TaNi6Ga [P4/mmm] by LDA -> density of states within about 0.2 eV of the Fermi energy 0.207 states/eV per atom